Computed values

When rhombohedral Nb2GaC (R3m) is calculated with HSE, the energy of formation is -0.68 eV per atom. We ran r²SCAN on rhombohedral ScAuTe2 (R-3m) and found that its energy of formation is -0.84 eV per atom. When Cl on the O site (Cl_O) in wolframite-type InVO4 (P2/c) (4g (0.25, 0.12, 0.61), in the defect's most favourable growth limit) is calculated with r2SCAN with HSE06 band edges (remark: further charges may be stable), the formation energy with Fermi level at valence band top (charge 0) is 2.03 eV. We ran r²SCAN on orthorhombic Nb3GaC (Cmcm) and found that its shear modulus is 98 GPa and its Young's modulus is 255 GPa. We ran r2SCAN+rVV10 on a Ni2B(101)/hexagonal La(0001) junction and found that its work of separation is 3.65 J/m², its shortest distance across is 2.55 Å and its contact potential is 1.60 eV. When triclinic Sm2Mo4O15 (P-1) is calculated with r²SCAN, the elastic constant (C24) is 2.1 GPa, the elastic constant (C25) is -0.3 GPa, the elastic constant (C26) is -8.0 GPa, the elastic constant (C34) is 1.8 GPa, the elastic constant (C35) is -3.1 GPa and the elastic constant (C36) is -1.2 GPa. We ran GGA-PBEsol on trigonal Ti6Pb2O (P-3m1) and found that its lowest optical phonon at the zone centre (negative if imaginary) is 81.74 cm⁻¹. We ran rVV10 on orthorhombic CuSnO3 (Pmma) (remark: doubtful: a reported test of magnetic order or of stability may not show what is said of it) and found that its highest zone-centre vibration of the computed cell is 573.0 cm⁻¹.